Computed values

crystal & symmetry & case & functional & λ & mean free path of electrons at 300 K [nm] \\
\hline
Ge1 Pd2 Sb1 & Pmc2₁, No. 26 & at the lattice parameters of Rh₂GeSb & GGA-PBEsol & 0.568 & 5.309 \\